Calculated properties

formula  symmetry  theory  reciprocal of the direction-averaged inverse hole effective mass [m₀]
SbInO3  Cm  LDA (VWN)  1.923